Simulation summary

| Crystal | Symmetry | System | Functional | Remark | Result | experimental value |
|---|---|---|---|---|---|---|
| tetragonal Fe7Co9 | I4/mmm | - | r²SCAN | - | volume 11.0 Å³ per atom | - |
| orthorhombic Mg3SeS2 | Immm | selenium-on-sulfur antisite (Se(S)), Δμ at the growth limit of lowest defect ΔHf | r2SCAN with HSE06 band edges | - | formation energy with Fermi level at valence band top (charge +1) 0.24 eV; formation energy with Fermi level at valence band top (charge 0) 0.04 eV | - |
| orthorhombic ErCuS2 | Pnma | - | r²SCAN | 4f levels left out | energy above hull 0.0 meV/atom; density 6.07 g/cm³ | ErCuS2 (orthorhombic ErCuS2 type, P212121): density 6 g/cm³ (X-ray density) |
| tetragonal KLiLaTe4 | P4/nmm | - | r2SCAN+rVV10 | - | formation energy -1.26 eV per atom | - |
| tetragonal ZnIn2SnP4 | I-42m | - | r²SCAN | - | hole mass (harmonic mean over directions) 0.184 m_e | - |
| trigonal LiMgAlF6 | P321 | calculated at 300 K | r²SCAN | - | frequency below which heat is carried in 100 nm grains (50%) 89 cm-1; frequency below which heat is carried in 100 nm grains (90%) 231 cm-1 | - |
| orthorhombic CsBiNb2O7 | Pmc21 | - | r²SCAN | - | powder d 4.03 pm/V; largest d with pump and harmonic polarised alike 8.65 pm/V; Miller ratio 0.094 pm/V | - |
| cubic TcAl12 | Im-3 | - | r²SCAN | - | elastic constant (C11) 204 GPa; elastic constant (C12) 52.3 GPa; elastic constant (C44) 86.8 GPa | - |